First-principles data

Crystal	Symmetry	measured	Theory	Remark	Result
VWMo4	Cmmm	-	r²SCAN	-	convex hull distance ΔE_hull 0.0 meV/atom; energy of cohesion 5.94 eV atom⁻¹; density of states at the Fermi energy 0.46 per eV per atom; bare Sommerfeld coefficient 6.54 mJ/(mol K²); calculated density 11.21 g/cm³; spin-orbit-corrected formation energy per atom -0.077 eV atom⁻¹
RuRhAl₂	Fm-3m, no. 225	-	r²SCAN	-	convex hull distance ΔE_hull 0.0 meV/atom; energy of cohesion 5.72 eV atom⁻¹; density of states at the Fermi energy 0.25 per eV per atom; bare Sommerfeld coefficient 2.32 mJ/(mol K²); calculated density 8.13 g/cm³
V3CrCo12	P4/mmm	-	r²SCAN	-	convex hull distance ΔE_hull 79 meV/atom; energy of cohesion 4.62 eV atom⁻¹; density of states at the Fermi energy 0.70 per eV per atom; bare Sommerfeld coefficient 26.2 mJ/(mol K²); calculated density 8.70 g/cm³
MgAu₄Al₃	I4/mmm, no. 139	-	r²SCAN	-	convex hull distance ΔE_hull 102 meV/atom; energy of cohesion 3.64 eV atom⁻¹; density of states at the Fermi energy 0.25 per eV per atom; bare Sommerfeld coefficient 4.72 mJ/(mol K²); calculated density 11.33 g/cm³; spin-orbit-corrected formation energy per atom -0.389 eV atom⁻¹
Sc₆Co₂As	Immm, no. 71	-	r²SCAN	-	convex hull distance ΔE_hull 82 meV/atom; energy of cohesion 4.47 eV atom⁻¹; density of states at the Fermi energy 0.60 per eV per atom; bare Sommerfeld coefficient 12.78 mJ/(mol K²); calculated density 4.42 g/cm³
AmOCl	P4/nmm, no. 129	density 8.96 g/cm³ (tetragonal, 298 K), formation enthalpy -949.8 kJ/mol (298.15 K, critically assessed value from equilibrium constants, gas-solid equilibrium)	r²SCAN	-	convex hull distance ΔE_hull 0.0 meV/atom; energy of cohesion 5.11 eV atom⁻¹; density of states at the Fermi energy 0.33 per eV per atom; bare Sommerfeld coefficient 2.37 mJ/(mol K²); calculated density 8.93 g/cm³; spin-orbit-corrected formation energy per atom -3.025 eV atom⁻¹
MoCoZn₂	P4mm, no. 99	-	r²SCAN	-	convex hull distance ΔE_hull 67 meV/atom; energy of cohesion 3.31 eV atom⁻¹; density of states at the Fermi energy 0.29 per eV per atom; bare Sommerfeld coefficient 2.76 mJ/(mol K²); calculated density 8.90 g/cm³
Mg₂SbSe	R-3m, no. 166	-	r²SCAN	-	convex hull distance ΔE_hull 109 meV/atom; energy of cohesion 2.97 eV atom⁻¹; density of states at the Fermi energy 0.26 per eV per atom; bare Sommerfeld coefficient 2.44 mJ/(mol K²); calculated density 4.53 g/cm³; spin-orbit-corrected formation energy per atom -0.843 eV atom⁻¹
pyrochlore Bi₂Rh₂O₇	-	-	r²SCAN	-	convex hull distance ΔE_hull 0.0 meV/atom; energy of cohesion 4.34 eV atom⁻¹; density of states at the Fermi energy 0.46 per eV per atom; bare Sommerfeld coefficient 11.8 mJ/(mol K²); calculated density 9.01 g/cm³; spin-orbit-corrected formation energy per atom -1.041 eV atom⁻¹
In₃Ga₂Sn₃	P-1, no. 2	-	r²SCAN	-	convex hull distance ΔE_hull 118 meV/atom; energy of cohesion 2.71 eV atom⁻¹; density of states at the Fermi energy 0.42 per eV per atom; bare Sommerfeld coefficient 7.84 mJ/(mol K²); calculated density 6.79 g/cm³; spin-orbit-corrected formation energy per atom 0.120 eV atom⁻¹
Ca₃GaSn₁₂	P4/mmm, no. 123	-	r²SCAN	-	convex hull distance ΔE_hull 120 meV/atom; energy of cohesion 3.21 eV atom⁻¹; density of states at the Fermi energy 0.38 per eV per atom; bare Sommerfeld coefficient 14.4 mJ/(mol K²); calculated density 6.36 g/cm³; spin-orbit-corrected formation energy per atom -0.195 eV atom⁻¹
Ba₂La₄As₃N₂	I4/mmm, no. 139	-	r²SCAN+rVV10	-	convex hull distance ΔE_hull 64 meV/atom; energy of cohesion 5.15 eV atom⁻¹; density of states at the Fermi energy 0.27 per eV per atom; bare Sommerfeld coefficient 7.0 mJ/(mol K²); calculated density 5.84 g/cm³
Sr₂CuAg	R3m, no. 160	-	r²SCAN+rVV10	-	convex hull distance ΔE_hull 48 meV/atom; energy of cohesion 2.91 eV atom⁻¹; density of states at the Fermi energy 0.53 per eV per atom; bare Sommerfeld coefficient 5.00 mJ/(mol K²); calculated density 4.33 g/cm³
Ag₅ZnGa	P4/mmm, no. 123	-	r²SCAN	-	convex hull distance ΔE_hull 111 meV/atom; energy of cohesion 2.58 eV atom⁻¹; density of states at the Fermi energy 0.35 per eV per atom; bare Sommerfeld coefficient 5.67 mJ/(mol K²); calculated density 9.10 g/cm³
Hf₁₀RuSb₅	I422, no. 97	-	r²SCAN	-	convex hull distance ΔE_hull 23 meV/atom; energy of cohesion 5.73 eV atom⁻¹; density of states at the Fermi energy 0.49 per eV per atom; bare Sommerfeld coefficient 18.4 mJ/(mol K²); calculated density 12.32 g/cm³; spin-orbit-corrected formation energy per atom -0.564 eV atom⁻¹
Co₃NiAl₄	P4/mmm, no. 123	-	r²SCAN	-	convex hull distance ΔE_hull 5 meV/atom; energy of cohesion 4.72 eV atom⁻¹; density of states at the Fermi energy 0.29 per eV per atom; bare Sommerfeld coefficient 5.52 mJ/(mol K²); calculated density 6.20 g/cm³
Ce₂Ru₂Pb	Cmmm, no. 65	-	r²SCAN	-	convex hull distance ΔE_hull 22 meV/atom; energy of cohesion 5.17 eV atom⁻¹; density of states at the Fermi energy 0.70 per eV per atom; bare Sommerfeld coefficient 8.30 mJ/(mol K²); calculated density 10.19 g/cm³; spin-orbit-corrected formation energy per atom -0.502 eV atom⁻¹
Ni₆IrZn₂	C2/m, no. 12	-	r²SCAN	-	convex hull distance ΔE_hull 87 meV/atom; energy of cohesion 4.25 eV atom⁻¹; density of states at the Fermi energy 0.88 per eV per atom; bare Sommerfeld coefficient 18.72 mJ/(mol K²); calculated density 10.69 g/cm³; spin-orbit-corrected formation energy per atom -0.036 eV atom⁻¹
Au₃Zn [R1]	-	-	r²SCAN	-	convex hull distance ΔE_hull 0.0 meV/atom; energy of cohesion 3.08 eV atom⁻¹; density of states at the Fermi energy 0.20 per eV per atom; bare Sommerfeld coefficient 1.92 mJ/(mol K²); calculated density 16.38 g/cm³; spin-orbit-corrected formation energy per atom -0.157 eV atom⁻¹
ScTaRu₂	Fm-3m, no. 225	-	r²SCAN	-	convex hull distance ΔE_hull 0.0 meV/atom; energy of cohesion 6.82 eV atom⁻¹; density of states at the Fermi energy 0.10 per eV per atom; bare Sommerfeld coefficient 0.92 mJ/(mol K²); calculated density 11.22 g/cm³; spin-orbit-corrected formation energy per atom -0.683 eV atom⁻¹
Na₃YPa₂Se₆	C2/m, no. 12	-	r²SCAN+rVV10	-	convex hull distance ΔE_hull 40 meV/atom; energy of cohesion 4.78 eV atom⁻¹; density of states at the Fermi energy 0.17 per eV per atom; bare Sommerfeld coefficient 4.7 mJ/(mol K²); calculated density 5.91 g/cm³; spin-orbit-corrected formation energy per atom -1.638 eV atom⁻¹
Ce2SbBr2	P-3m1	-	r²SCAN+rVV10	-	convex hull distance ΔE_hull 6 meV/atom; energy of cohesion 4.63 eV atom⁻¹; density of states at the Fermi energy 0.73 per eV per atom; bare Sommerfeld coefficient 8.65 mJ/(mol K²); calculated density 5.48 g/cm³; spin-orbit-corrected formation energy per atom -1.680 eV atom⁻¹
TiWNi₆	P-6m2, no. 187	-	r²SCAN	-	convex hull distance ΔE_hull 23 meV/atom; energy of cohesion 5.32 eV atom⁻¹; density of states at the Fermi energy 0.40 per eV per atom; bare Sommerfeld coefficient 7.52 mJ/(mol K²); calculated density 10.54 g/cm³; spin-orbit-corrected formation energy per atom -0.242 eV atom⁻¹
WMnAs₂	Pmn2₁, no. 31	-	r²SCAN	-	convex hull distance ΔE_hull 83 meV/atom; energy of cohesion 4.42 eV atom⁻¹; density of states at the Fermi energy 0.27 per eV per atom; bare Sommerfeld coefficient 2.60 mJ/(mol K²); calculated density 10.01 g/cm³; spin-orbit-corrected formation energy per atom -0.169 eV atom⁻¹
Li₂Ag₂Cl₅	Ima2, no. 46	-	r²SCAN	-	convex hull distance ΔE_hull 68 meV/atom; energy of cohesion 2.90 eV atom⁻¹; density of states at the Fermi energy 0.49 per eV per atom; bare Sommerfeld coefficient 10.35 mJ/(mol K²); calculated density 3.21 g/cm³
SrCaGe₃	Cmcm, no. 63	-	r²SCAN	-	convex hull distance ΔE_hull 46 meV/atom; energy of cohesion 3.70 eV atom⁻¹; density of states at the Fermi energy 0.32 per eV per atom; bare Sommerfeld coefficient 3.75 mJ/(mol K²); calculated density 4.50 g/cm³
BaNiAs	P6₃/mmc, no. 194	-	r²SCAN	-	convex hull distance ΔE_hull 77 meV/atom; energy of cohesion 4.00 eV atom⁻¹; density of states at the Fermi energy 0.80 per eV per atom; bare Sommerfeld coefficient 5.67 mJ/(mol K²); calculated density 6.27 g/cm³
V2CrRu	P4/mmm	-	r²SCAN	-	convex hull distance ΔE_hull 19 meV/atom; energy of cohesion 5.04 eV atom⁻¹; density of states at the Fermi energy 0.54 per eV per atom; bare Sommerfeld coefficient 5.08 mJ/(mol K²); calculated density 8.20 g/cm³
Ho₃Os	Pnma, no. 62	-	r²SCAN	4f levels left out	convex hull distance ΔE_hull 0.0 meV/atom; density of states at the Fermi energy 0.63 per eV per atom; bare Sommerfeld coefficient 5.88 mJ/(mol K²); calculated density 11.03 g/cm³; spin-orbit-corrected formation energy per atom -0.331 eV atom⁻¹
Mn22CoC6	Fm-3m	-	r²SCAN	-	convex hull distance ΔE_hull 99 meV/atom; energy of cohesion 4.18 eV atom⁻¹; density of states at the Fermi energy 0.52 per eV per atom; bare Sommerfeld coefficient 35.4 mJ/(mol K²); calculated density 7.26 g/cm³
Y2PtGe	P21/m	-	r²SCAN	-	convex hull distance ΔE_hull 0.0 meV/atom; energy of cohesion 5.64 eV atom⁻¹; density of states at the Fermi energy 0.18 per eV per atom; bare Sommerfeld coefficient 1.72 mJ/(mol K²); calculated density 8.09 g/cm³; spin-orbit-corrected formation energy per atom -1.182 eV atom⁻¹
Ti₄Ir₂Cu₃	P-3m1, no. 164	-	r²SCAN	-	convex hull distance ΔE_hull 67 meV/atom; energy of cohesion 5.42 eV atom⁻¹; density of states at the Fermi energy 0.40 per eV per atom; bare Sommerfeld coefficient 8.55 mJ/(mol K²); calculated density 9.80 g/cm³; spin-orbit-corrected formation energy per atom -0.456 eV atom⁻¹